Simulation summary

Crystal	Symmetry	Method	Result
CsSc(HPO4)2	P2_1/c, no. 14	r²SCAN	unsigned quadrupole coupling constant (QCC) of Sc 6.09 MHz; highest zero-field quadrupole resonance frequency of the Sc nuclei 1.18 MHz
Rb3Bi2SbTe6	C2/m, no. 12	r2SCAN+rVV10	unsigned quadrupole coupling constant (QCC) of Sb 9.73 MHz; highest zero-field quadrupole resonance frequency of the Sb nuclei 2.92 MHz
Zr2Pt9Sb	P4/mmm	r²SCAN	unsigned quadrupole coupling constant (QCC) of Sb 79.3 MHz; highest zero-field quadrupole resonance frequency of the Sb nuclei 23.8 MHz
Hg3(AsO4)Br	P2_13, no. 198	r²SCAN	unsigned quadrupole coupling constant (QCC) of Br 34.8 MHz; highest zero-field quadrupole resonance frequency of the Br nuclei 17.4 MHz
Rb3TiCl4F2	I4/mmm, no. 139	r2SCAN+U+rVV10	unsigned quadrupole coupling constant (QCC) of Cl 9.36 MHz; highest zero-field quadrupole resonance frequency of the Cl nuclei 4.70 MHz; principal EFG component Vzz at the F site 2.34 ×10²¹ V/m²; asymmetry parameter of the electric field gradient at F 0.00
K2Cd3Ge2S8	C2, no. 5	r2SCAN+rVV10	unsigned quadrupole coupling constant (QCC) of Ge 13.2 MHz; highest zero-field quadrupole resonance frequency of the Ge nuclei 2.04 MHz
Zr2TaB6	P6/mmm, no. 191	r²SCAN	unsigned quadrupole coupling constant (QCC) of Ta 1043 MHz; highest zero-field quadrupole resonance frequency of the Ta nuclei 224 MHz; principal EFG component Vzz at the B site -0.23 ×10²¹ V/m²; asymmetry parameter of the electric field gradient at B 0.35; unsigned quadrupole coupling constant (QCC) of B 0.222 MHz; highest zero-field quadrupole resonance frequency of the B nuclei 0.113 MHz
Mn2VTe4	C2/m, no. 12	r²SCAN	unsigned quadrupole coupling constant (QCC) of V 1.58 MHz; highest zero-field quadrupole resonance frequency of the V nuclei 0.328 MHz
CoTiF6	C2/m, no. 12	r2SCAN+U	unsigned quadrupole coupling constant (QCC) of Ti 1.04 MHz; highest zero-field quadrupole resonance frequency of the Ti nuclei 0.208 MHz
C12H8N2O6S	Pmn2_1, no. 31	r2SCAN+rVV10	unsigned quadrupole coupling constant (QCC) of S 1.47 MHz; highest zero-field quadrupole resonance frequency of the S nuclei 0.745 MHz
KCrP2Se4S3	C2	r2SCAN+rVV10	unsigned quadrupole coupling constant (QCC) of Cr 4.95 MHz; highest zero-field quadrupole resonance frequency of the Cr nuclei 2.48 MHz; principal EFG component Vzz at the P site 3.43 ×10²¹ V/m²; asymmetry parameter of the electric field gradient at P 0.11
MnRh3Al2	P-3m1	r²SCAN	unsigned quadrupole coupling constant (QCC) of Al 0.778 MHz; highest zero-field quadrupole resonance frequency of the Al nuclei 0.234 MHz
ScTiSi2	Amm2, no. 38	r²SCAN	unsigned quadrupole coupling constant (QCC) of Ti 4.74 MHz; highest zero-field quadrupole resonance frequency of the Ti nuclei 0.963 MHz
C7H5IO	P21/c	r2SCAN+rVV10	unsigned quadrupole coupling constant (QCC) of I 1783 MHz; highest zero-field quadrupole resonance frequency of the I nuclei 533 MHz
Sc2CrVO6	R3, no. 146	r2SCAN+U	unsigned quadrupole coupling constant (QCC) of V 10.1 MHz; highest zero-field quadrupole resonance frequency of the V nuclei 2.17 MHz
TiMoC2	R3m, no. 160	r²SCAN	unsigned quadrupole coupling constant (QCC) of Mo 3.89 MHz; highest zero-field quadrupole resonance frequency of the Mo nuclei 1.17 MHz
CsAuI2Cl2	P2_1/c, no. 14	r2SCAN+rVV10	unsigned quadrupole coupling constant (QCC) of I 1432 MHz; highest zero-field quadrupole resonance frequency of the I nuclei 428 MHz; principal EFG component Vzz at the Cl site 27.9 ×10²¹ V/m²; asymmetry parameter of the electric field gradient at Cl 0.12; unsigned quadrupole coupling constant (QCC) of Cl 55.2 MHz; highest zero-field quadrupole resonance frequency of the Cl nuclei 27.7 MHz
Sr2ScUS6	P2_1/c, no. 14	r²SCAN	unsigned quadrupole coupling constant (QCC) of Sc 4.50 MHz; highest zero-field quadrupole resonance frequency of the Sc nuclei 0.959 MHz
Mg2Pd5ZnSi2	P4/mbm, no. 127	r²SCAN	unsigned quadrupole coupling constant (QCC) of Zn 5.42 MHz; highest zero-field quadrupole resonance frequency of the Zn nuclei 1.62 MHz; principal EFG component Vzz at the Si site -1.06 ×10²¹ V/m²; asymmetry parameter of the electric field gradient at Si 0.11
LaAlTeO6	P-31c, no. 163	r²SCAN	unsigned quadrupole coupling constant (QCC) of O 6.12 MHz; highest zero-field quadrupole resonance frequency of the O nuclei 1.80 MHz
Rb2Ni(SeO4)2·6H2O	P2_1/c, no. 14	r2SCAN+U	unsigned quadrupole coupling constant (QCC) of Ni 11.4 MHz; highest zero-field quadrupole resonance frequency of the Ni nuclei 5.76 MHz; principal EFG component Vzz at the Se site -1.37 ×10²¹ V/m²; asymmetry parameter of the electric field gradient at Se 0.85
Ba2Ag2ZnO2Se2	I4/mmm, no. 139	r²SCAN	unsigned quadrupole coupling constant (QCC) of O 5.01 MHz; highest zero-field quadrupole resonance frequency of the O nuclei 1.46 MHz; principal EFG component Vzz at the Se site 13.1 ×10²¹ V/m²; asymmetry parameter of the electric field gradient at Se 0.00
Ti6Ge2As	P-62m, no. 189	r²SCAN	unsigned quadrupole coupling constant (QCC) of As 44.3 MHz; highest zero-field quadrupole resonance frequency of the As nuclei 22.1 MHz
IrPdZnAl	P4mm	r²SCAN	unsigned quadrupole coupling constant (QCC) of Zn 1.60 MHz; highest zero-field quadrupole resonance frequency of the Zn nuclei 0.481 MHz; principal EFG component Vzz at the Al site 0.31 ×10²¹ V/m²; asymmetry parameter of the electric field gradient at Al 0.00; unsigned quadrupole coupling constant (QCC) of Al 1.09 MHz; highest zero-field quadrupole resonance frequency of the Al nuclei 0.327 MHz
Zr2MoAl	P4/mmm, no. 123	r²SCAN	unsigned quadrupole coupling constant (QCC) of Mo 2.67 MHz; highest zero-field quadrupole resonance frequency of the Mo nuclei 0.800 MHz; principal EFG component Vzz at the Al site -1.15 ×10²¹ V/m²; asymmetry parameter of the electric field gradient at Al 0.00; unsigned quadrupole coupling constant (QCC) of Al 4.09 MHz; highest zero-field quadrupole resonance frequency of the Al nuclei 1.23 MHz
zircon ScVO4	-	r²SCAN	unsigned quadrupole coupling constant (QCC) of V 4.10 MHz; highest zero-field quadrupole resonance frequency of the V nuclei 0.878 MHz; principal EFG component Vzz at the O site -2.36 ×10²¹ V/m²; asymmetry parameter of the electric field gradient at O 0.69; unsigned quadrupole coupling constant (QCC) of O 1.46 MHz; highest zero-field quadrupole resonance frequency of the O nuclei 0.407 MHz
TiNbCP	P-3m1, no. 164	r²SCAN	unsigned quadrupole coupling constant (QCC) of Nb 7.85 MHz; highest zero-field quadrupole resonance frequency of the Nb nuclei 1.31 MHz; principal EFG component Vzz at the P site -2.13 ×10²¹ V/m²; asymmetry parameter of the electric field gradient at P 0.00
K2LiVBr6	C2/m, no. 12	r2SCAN+U+rVV10	unsigned quadrupole coupling constant (QCC) of Li 0.034 MHz; highest zero-field quadrupole resonance frequency of the Li nuclei 0.018 MHz; principal EFG component Vzz at the V site 6.88 ×10²¹ V/m²; asymmetry parameter of the electric field gradient at V 0.59; unsigned quadrupole coupling constant (QCC) of V 8.65 MHz; highest zero-field quadrupole resonance frequency of the V nuclei 1.79 MHz
NbNiCu	P6/mmm, no. 191	r²SCAN	unsigned quadrupole coupling constant (QCC) of Ni 12.0 MHz; highest zero-field quadrupole resonance frequency of the Ni nuclei 6.01 MHz; principal EFG component Vzz at the Cu site 0.35 ×10²¹ V/m²; asymmetry parameter of the electric field gradient at Cu 0.00; unsigned quadrupole coupling constant (QCC) of Cu 1.86 MHz; highest zero-field quadrupole resonance frequency of the Cu nuclei 0.929 MHz
Li5NCl2	R-3m, no. 166	r²SCAN	unsigned quadrupole coupling constant (QCC) of Cl 0.851 MHz; highest zero-field quadrupole resonance frequency of the Cl nuclei 0.425 MHz
Mg4In10Ga	I4/m, no. 87	r²SCAN	unsigned quadrupole coupling constant (QCC) of Ga 0.722 MHz; highest zero-field quadrupole resonance frequency of the Ga nuclei 0.361 MHz
NiRu2	Cmcm, no. 63	r²SCAN	unsigned quadrupole coupling constant (QCC) of Ru 22.0 MHz; highest zero-field quadrupole resonance frequency of the Ru nuclei 6.57 MHz